* hcp Y, +1% (0001) biaxial strain: AM05 lowest zone-centre optic mode frequency (negative when imaginary) 92.79 cm^-1
* AlGa2In3N6 (space group P3m1): PBEsol lowest zone-centre optic mode frequency (negative when imaginary) 51.25 cm^-1
* Be3Pb3S2Se4 (space group P4mm): PET-OMat-S (machine-learned potential) lowest zone-centre optic mode frequency (negative when imaginary) -383.8 cm^-1
* L12 Pd3La (space group Pm-3m), -3.6% (001) biaxial strain: AM05 lowest zone-centre optic mode frequency (negative when imaginary) 96.42 cm^-1
* CaPb3 (space group Pm-3m), on the lattice of LaPb3: PET-OMAD-S (machine-learned potential) lowest zone-centre optic mode frequency (negative when imaginary) 35.46 cm^-1
* A15-type V3Ge: PBEsol lowest zone-centre optic mode frequency (negative when imaginary) 129.6 cm^-1
* Si2N2O (space group Cmc21), +1% uniaxial strain along [010]: PBEsol lowest zone-centre optic mode frequency (negative when imaginary) 171.1 cm^-1, directionally averaged lattice thermal conductivity κL at 300 K 75.61 W m⁻¹ K⁻¹, isotropic average of the lattice thermal conductivity tensor at 300 K in the absence of isotopic disorder 76.73 W m⁻¹ K⁻¹
* NiHfSi (space group F-43m): PBE lowest zone-centre optic mode frequency (negative when imaginary) 238.3 cm^-1
* Al3P2As (space group I-4m2): PBEsol lowest zone-centre optic mode frequency (negative when imaginary) 101.5 cm^-1, mean electronic dielectric constant ε∞ 8.716, directionally averaged lattice thermal conductivity κL at 300 K 42.15 W m⁻¹ K⁻¹, lattice contribution to the thermal conductivity normal to the c axis at 300 K 47.80 W m⁻¹ K⁻¹, isotropic average of the lattice thermal conductivity tensor at 300 K in the absence of isotopic disorder 42.15 W m⁻¹ K⁻¹, long-wavelength refractive index n∞ averaged over polarisation directions 2.952
* PtMo2W (space group P4/mmm): PBEsol lowest zone-centre optic mode frequency (negative when imaginary) 126.9 cm^-1, phonon resistivity ρph perpendicular to c at T = 300 K 13.22 micro-ohm cm, phonon-limited electrical resistivity ρc at 300 K 11.98 micro-ohm cm, electron-phonon mass enhancement parameter λ 0.667, electron mean free path at 300 K 5.136 nm
* 2H-Ag, +2% uniaxial deformation along [1-100]: revPBE lowest zone-centre optic mode frequency (negative when imaginary) 61.03 cm^-1
* InGaAsSb (space group P4mm): PBEsol lowest zone-centre optic mode frequency (negative when imaginary) 21.52 cm^-1